Calculated properties

monoclinic La2BaGe2S8 [Cc, no. 9] was studied in r2SCAN and r2SCAN+rVV10, where its highest linear electro-optical (Pockels) coefficient equals 1.55 pm/V, its maximum n³r equals 18.8 pm/V and its maximum n³r/ε with ε along the applied field equals 1.61 pm/V.